We ran HSE06 on cubic germanium monotelluride [Fm-3m] and found that its computed least direct gap is 0.39 eV. We ran PBE+D3(BJ) on a nanosheet of bismuth(III) telluride [R-3m] (1 layer) and found that its cleavage energy is 0.46 J/m². We ran r2SCANh on CuZn2GaSe4 [P-42m] and found that its net magnetic moment is 0.00 μB per atom. When HfZrCO [P4/mmm] is calculated with r2SCAN, the lowest optical phonon at the zone centre (negative if imaginary) is 161.3 cm⁻¹. We ran PBEsol, at 300 K with vibrations on Tm4IrHg3 [P4/mmm] and found that its volume at 300 K with vibrations by PBEsol is 22.48 Å³ per atom. When HfTaTc [P4/nmm] is calculated with r2SCAN (remark: the magnetic order is undecided), the largest atomic moment is 0.24 μB, the magnetisation is 0.00 T, the size of the spin polarisation at Fermi level is 0.0 % and the lead of parallel spins over the best other order is -0.3 meV per magnetic atom. We ran PBE on Th2N2S [P-3m1] and found that its computed least direct gap is 1.73 eV. We ran r2SCAN on sodium hexafluorophosphate [P42/mcm] and found that its computed band gap is 8.15 eV. We ran r2SCAN+rVV10 on CsCdAs [P63/mmc] and found that its density is 5.17 g/cm³, its energy above competing phases is 42 meV/atom and its cohesive energy is 2.25 eV/atom. When In(NO2)Cl2 [C2/c] is calculated with rev-vdW-DF2, the density is 3.09 g/cm³. We ran HSE06 on CaZrSe2 [P63/mmc] and found that its net magnetic moment is 0.00 μB per atom. We ran r2SCAN+rVV10 on Ca7Hg5O6Br12 [P21/m] and found that its net magnetic moment is 0.00 μB per atom.